First-principles data

the manganese iron oxide MnFeO2 (I-42d) (temperature: 300) was studied in PET-OMat, anharmonic (SCPH), on a structure that the potential relaxed and DFT didn't, where its anharmonicity measure σ^A at 300 K without zero-point motion (SCPH, machine-learned potential) equals 0.45.